Computed values

We ran r²SCAN on rhombohedral TaSr3NaO6 [No. 167] and found that its unit-cell volume (hexagonal axes) is 961.0 Å³, its number of formula units Z is 6 and its volume per atom is 14.56 Å³.
We ran PET-OMat-S (machine-learned potential) on NaMgSb [P4/nmm] and found that its unit cell volume (6 atoms) is 167.7 Å³.
We ran GGA-PBEsol on monoclinic Y4Sb3Bi [No. 13] and found that its cell volume V is 465.2 Å³ and its number of formula units Z is 2.
When rhombohedral Pt2Nb3Zr3 [No. 155] is calculated with PET-OMAD-S (machine-learned potential), the unit cell volume (hexagonal axes, 24 atoms) is 434.2 Å³ and the volume per atom is 18.09 Å³.
When tetragonal PbZrHf2O8 [No. 82] is calculated with r²SCAN, the cell volume (Z = 2) is 278.7 Å³.
We ran rVV10 on orthorhombic ordered ZnCl1.5Br0.5 [No. 25] and found that its unit-cell volume is 151.3 Å³ and its number of atoms in the cell is 6.
We ran r²SCAN on tetragonal BiGaPd2Hf2 [No. 115] and found that its cell volume is 123.8 Å³ and its number of formula units Z is 1.
We ran r2SCAN+rVV10 on pyrite-type Bi2Pt and found that its unit cell volume is 305.3 Å³, its number of atoms in the cell is 12 and its volume per atom is 25.44 Å³.
When Ni2SbTe2 [P63/mmc] is calculated with rVV10, the unit cell volume (Z = 2) is 221.3 Å³.
When orthorhombic ZnSr [No. 63] is calculated with r²SCAN, the unit-cell volume (8 atoms) is 250.5 Å³.
When orthorhombic NiMnNdGe2 [No. 66] is calculated with r²SCAN, the cell volume V is 354.0 Å³ and the number of atoms in the cell is 20.
We ran LDA on Tl2SiF6 [Fm-3m] and found that its cell volume V (36 atoms) is 535.7 Å³.
When Sr6Pd2Pt [Pnnm] is calculated with r²SCAN, the cell volume V is 698.0 Å³ and the number of formula units Z is 2.
We ran HSE12 on monoclinic WLuSr2O6 [No. 12] and found that its unit-cell volume is 270.8 Å³ and its number of formula units Z is 2.
When Pb(OH)2 [Cm] is calculated with r²SCAN, the unit cell volume is 245.6 Å³, the number of formula units Z is 4 and the volume per atom is 12.28 Å³.
When monoclinic ZnNb4Si7 [No. 5] is calculated with r²SCAN, the cell volume V is 354.0 Å³ and the number of atoms in the cell is 24.
When hexagonal BiLiBa [No. 194] is calculated with WC, the unit cell volume is 193.7 Å³ and the number of atoms in the cell is 6.
When Hf2SiAsTe2 [P-4m2] is calculated with HSE06+D3(BJ), the volume of the unit cell is 126.4 Å³ and the number of atoms in the cell is 6.
When BaAu2Te2 [I4/mmm] is calculated with GGA-PBEsol, the volume of the conventional unit cell is 271.9 Å³ and the number of formula units Z is 2.
When orthorhombic MnCr2 [No. 63] is calculated with r²SCAN, the unit cell volume (12 atoms) is 166.2 Å³.
We ran r²SCAN on monoclinic AlGaO3 [No. 11] and found that its unit cell volume is 106.4 Å³ and its number of formula units Z is 2.
We ran r2SCAN+D3(BJ) on monoclinic InSe2 [No. 12] and found that its cell volume V is 313.7 Å³, its number of atoms in the cell is 12 and its volume per atom is 26.14 Å³.
When hexagonal SnInCu6 [No. 187] is calculated with r²SCAN, the volume of the conventional unit cell is 112.0 Å³, the number of formula units Z is 1 and the volume per atom is 13.99 Å³.
We ran HSEsol on BaZn2Bi2 [Fmmm] and found that its unit-cell volume is 549.1 Å³, its number of atoms in the cell is 20 and its volume per atom is 27.45 Å³.